Calculated properties

With WC, we obtain for ScAuGe [#186] (remark: doubtful) a density of states within about 0.2 eV of the Fermi level of 0.181 states/eV per atom.
With LDA, we obtain for TiZrC₂ [#141] (on the lattice of HfZrC2) a density of states within about 0.2 eV of the Fermi level of 0.163 states/eV per atom.
With r²SCAN, we obtain for RuCuTi2 [P4/mmm] a density of states within about 0.2 eV of the Fermi level of 0.908 states/eV per atom, a mean Fermi velocity of 2.826 10⁵ m/s, a shear modulus (Hill average) of 70.82 GPa, a Young's modulus (Hill average) of 187.8 GPa, an elastic constant C11 of 291.2 GPa and an elastic constant C12 of 139.5 GPa.
With revPBE, we obtain for W2RuCu [I4/mmm] a density of states within about 0.2 eV of the Fermi level of 0.817 states/eV per atom and a mean Fermi velocity of 3.401 10⁵ m/s.
Calculations on RhCuAl2 [P4/mmm] with GGA-PBE yield a density of states within about 0.2 eV of the Fermi level of 0.307 states/eV per atom, a mean Fermi velocity of 7.186 10⁵ m/s, a shear modulus (Hill average) of 64.93 GPa, a Young's modulus (Hill average) of 170.6 GPa, an elastic constant C11 of 207.9 GPa and an elastic constant C12 of 122.4 GPa.
With LDA, we obtain for NiGa₂ [#164] (on the lattice of NiAl2) a density of states within about 0.2 eV of the Fermi level of 0.401 states/eV per atom.
With r²SCAN, we obtain for Ta3VC4 [Cmmm] a density of states within about 0.2 eV of the Fermi level of 0.358 states/eV per atom, a shear modulus (Hill average) of 228.6 GPa, a Young's modulus (Hill average) of 555.2 GPa, a Poisson's ratio (Hill average) of 0.214, a longitudinal speed of sound in a polycrystal of 7.087 km/s and a transverse speed of sound in a polycrystal of 4.273 km/s.
Calculations on Ta₃W₃Al₂ [#155] with WC yield a density of states within about 0.2 eV of the Fermi level of 0.839 states/eV per atom.
With LDA, we obtain for rock-salt SiC a density of states within about 0.2 eV of the Fermi level of 0.153 states/eV per atom and a mean Fermi velocity of 5.120 10⁵ m/s.
With PW91, we obtain for HfWMoC3 [P3m1] a density of states within about 0.2 eV of the Fermi level of 0.474 states/eV per atom.
Calculations on a (001) slab of Ta₂TiC₃ [#71] (9.4 Å film) with WC yield a density of states within about 0.2 eV of the Fermi level of 0.364 states/eV per atom.
Calculations on CaRh₂P₂ [#139] with r²SCAN yield a density of states within about 0.2 eV of the Fermi level of 0.552 states/eV per atom, a Drude plasma energy (mean over directions) of 2.941 eV, a Drude plasma energy (in the basal plane) of 2.372 eV, a Drude plasma energy (along c) of 3.832 eV, a resistivity times mean free path, ρλ (mean over directions) of 21.98 10⁻¹⁶ Ω m² and a resistivity times mean free path, ρλ (in the basal plane) of 31.73 10⁻¹⁶ Ω m².
With rSCAN, we obtain for HfPd2 [I4/mmm] a density of states within about 0.2 eV of the Fermi level of 0.577 states/eV per atom and a mean Fermi velocity of 4.464 10⁵ m/s.
With LAK, we obtain for TiWRuC [#187] a density of states within about 0.2 eV of the Fermi level of 0.469 states/eV per atom.
With r²SCAN, we obtain for a (010) slab of FeSb₂ [#58] (12.9 Å film) (remark: doubtful) a density of states within about 0.2 eV of the Fermi level of 0.241 states/eV per atom.
Calculations on the (11-20) surface of NiCoO2 [R-3m] (4.2 Å film) with GGA-PBE yield a density of states within about 0.2 eV of the Fermi level of 0.978 states/eV per atom.